Simulation summary

| Formula | Symmetry | Theory | Result |
|---|---|---|---|
| MgZn5O6 | P-3m1 | DFT-LDA | reciprocal of the direction-averaged inverse hole effective mass 1.080 mₑ |
| Pt3PdFe4 | P4mm | DFT (PBEsol) | heat of formation -0.13 eV/atom |